Task: estimate the HSE result for Rb2LiMoF6 (Fm-3m).
Answer: lowest optical phonon at the zone centre (negative if imaginary) 94.01 cm⁻¹

Q: What does r²SCAN give for orthorhombic ZnTiO₃ (zinc metatitanate) (Cmc2₁)?
A: The mean Bader basin volume (Zn) is 9.4 Å³, the mean Bader basin volume (Ti) is 7.0 Å³ and the mean Bader basin volume (O) is 12.1 Å³.

Task: estimate the r2SCAN+rVV10 result for Y6BiAs2Te3 (C2/m).
Answer: interband ε2 (0.5 eV) 43, interband ε2 (0.75 eV) 17, interband ε2 (1 eV) 10, interband ε2 (1.25 eV) 5.6, interband ε2 (1.5 eV) 3.9 and interband ε2 (2 eV) 5.3

Q: What does r²SCAN give for Heusler Fe₂VSn?
A: The elastic constant (C11) is 221 GPa, the elastic constant (C12) is 117 GPa and the elastic constant (C44) is 99.0 GPa.

Q: What does r²SCAN give for tetragonal Ta₄ZnGa (P4/mcc)?
A: The elastic constant (C11) is 332 GPa, the elastic constant (C12) is 149 GPa, the elastic constant (C13) is 122 GPa, the elastic constant (C33) is 371 GPa, the elastic constant (C44) is 155 GPa and the elastic constant (C66) is 127 GPa.

Task: estimate the r2SCAN shifted to the HSE06 gap result for monoclinic Na₂Ru₂O₇ (C2/m).
Answer: computed onset above band gap 0.07 eV, onset of direct absorption at 10 per μm 2.61 eV, direct absorption at 589 nm 0.00 per μm and efficiency of an ideal solar cell 0.5 μm thick by direct absorption 14.2 %

Q: What does HSE give for monoclinic Sr₃TiMo₂O₉ (C2)?
A: The computed least direct gap is 1.33 eV.

Q: What does r2SCAN+rVV10 give for tetragonal Se (elemental selenium) (P4₁)?
A: The computed band gap is 0.49 eV.
In experiments on Se (P3121), the band gap is 1.8 eV (0 K).

Q: What does r²SCAN give for tetragonal Mg₅AgAu₂In₂ (P4/mbm)?
A: The width of hyperbolic range is 0.00 eV and the mean interband ε2 from 800 to 2500 nm is 70.

Task: estimate the r²SCAN result for monoclinic Y₆SbS₅ (C2/m).
Answer: volume 22.6 Å³ per atom

Q: What does r2SCAN with HSE06 band edges give for Sb on Sn's site in stannite Cu2CdSnS4 (I-42m)?
A: The zero phonon line (hole capture at charge 0) is 0.71 eV, the relaxation energy (hole capture at charge 0) is 0.21 eV, the mean phonon energy (hole capture at charge 0) is 29 meV, the lower bound on the Huang Rhys factor (hole capture at charge 0) is 7.2, the classical barrier to nonradiative capture (hole capture at charge 0) is 0.30 eV and the emission peak if radiative (hole capture at charge 0) is 0.50 eV.

Q: What does r2SCAN+rVV10 give for a ZrN(100) contact to monolayer WSe₂?
A: The unrelaxed work of separation is 0.882 J/m², the spacing is 3.03 Å, the work function of the contact is 2.21 eV and the change of vacuum level on adding the sheet is 1.55 eV.

Task: estimate the HSE result for tetragonal TiMoN₂ (P4/mmm).
Answer: sizes of the largest moments within atomic spheres (Mo) 1.07 μB

Task: estimate the r²SCAN result for TaFeGa (Imma).
Answer: unscreened plasma energy of free electrons 3.62 eV, least unscreened plasma energy over polarisations 3.39 eV, lowest plasmon 19.05 eV, sunlight absorbed by an opaque piece 44 %, daylight through a 10 nm film 24 % and width of hyperbolic range 0.00 eV

Q: What does r2SCAN+U give for Ba2GdUO6 (C2/m)?
A: The sizes of spin moments (with spin-orbit coupling, Gd) is 6.81 μB, the sizes of spin moments (with spin-orbit coupling, U) is 0.84 μB and the net spin moment (with spin-orbit coupling) is 7.92 μB per formula unit.

Q: What does r²SCAN give for KPt5Ge2 (Immm)?
A: The colour CIELAB (L*) is 79, the colour CIELAB (a*) is 1, the colour CIELAB (b*) is -2 and the colour CIELAB (C*) is 3.

Task: estimate the r²SCAN result for tetragonal SrCu₉Si₄ (I4/mcm).
Answer: unscreened plasma energy of free electrons 3.26 eV, least unscreened plasma energy over polarisations 2.62 eV, lowest plasmon 16.49 eV, sunlight absorbed by an opaque piece 41 %, daylight through a 10 nm film 17 % and width of hyperbolic range 0.00 eV

Q: What does r²SCAN give for anti-NiAs-type rhodium monoboride?
A: The mean phonon frequency (Rh) is 187 cm-1 and the mean phonon frequency (B) is 474 cm-1.

Task: estimate the r2SCAN+rVV10 result for monoclinic ZrW₂O₈ (zirconium tungstate) (C2/m).
Answer: cohesive energy with spin-orbit coupling 6.73 eV/atom

Q: What does r2SCAN+SOC give for holes in SrLaAlO4 (I4mm)?
A: The Seebeck coefficient at 900 K (doping 1e+18 per cm³) is 842 μV/K, the Seebeck coefficient at 900 K (doping 1e+19 per cm³) is 644 μV/K, the Seebeck coefficient at 900 K (doping 1e+20 per cm³) is 446 μV/K and the Seebeck coefficient at 900 K (doping 1e+21 per cm³) is 251 μV/K.

Q: What does r²SCAN give for ErZnTl (P63/mmc)?
A: The formation energy is -0.37 eV per atom.

Q: What does r2SCAN+rVV10 give for orthorhombic Rb₂CuVTe₄ (Fddd)?
A: The energy above hull is 9 meV/atom, the cohesive energy is 3.32 eV/atom, the density is 4.80 g/cm³ and the formation energy with spin-orbit coupling is -0.718 eV/atom.

Q: What does r²SCAN give for MoTaN (P4/nmm) (on the lattice of ZrTaN)?
A: The resistivity times mean free path, ρλ (along c) is 13.01 10⁻¹⁶ Ω m².

Task: estimate the r²SCAN result for Y4MgRu3 (P4/mmm).
Answer: field gradient Vzz (Y) 3.27 ×10²¹ V/m², field gradient's asymmetry (Y) 0.77, field gradient Vzz (Mg) 0.25 ×10²¹ V/m², field gradient's asymmetry (Mg) 0.00, quadrupole coupling size (Mg) 1.22 MHz and highest NQR line (Mg) 0.367 MHz

Task: estimate the GGA-PBEsol result for CsAuMnTe2 (Cmme) (spins parallel).
Answer: largest spin moment on one atom 4.190 μB

Q: What does r2SCAN+rVV10 give for amorphous Ge25As14Te33Se28 (remark: a learned potential made the glass)?
A: The density is 4.82 g/cm³.

Task: estimate the r²SCAN result for orthorhombic Zr₂TiO₆ (P2₁2₁2₁).
Answer: volume 11.4 Å³ per atom

Q: What does HSE06+SOC give for tetragonal ordered AlSb₀.₅P₀.₅ (P-4m2)?
A: The undoped carriers of each sign (600 K) is 7.7e+14 per cm³ and the undoped carriers of each sign (900 K) is 5.3e+16 per cm³.

Task: estimate the r²SCAN result for InNb3(PO4)6 (R3).
Answer: bulk over shear modulus 1.47, longitudinal sound speed 5.81 km/s, transverse sound speed 3.47 km/s, mean sound speed 3.84 km/s, Debye temperature 470 K and minimum lattice thermal conductivity 1.2 W/(m K)

Task: estimate the r²SCAN result for orthorhombic MgNiGe (Pnma).
Answer: superconducting temperature at other mu star (0.10) 0.24 K and superconducting temperature at other mu star (0.16) 0.00 K

Task: estimate the r²SCAN result for monoclinic K₂CdP₂O₆ (C2/m).
Answer: electron effective mass 0.60 electron masses

Q: What does r²SCAN give for a self-localized hole in orthorhombic lanthanum orthotantalate (remark: The perfect crystal gains by a distortion that a defect or a carrier set off in another calculation, so it is probably unstable at 0 K, and these numbers are for the undistorted form)?
A: The trapping energy is 0.67 eV, the level above valence band is 2.09 eV, the distortion energy is 1.42 eV and the hopping barrier is 0.14 eV.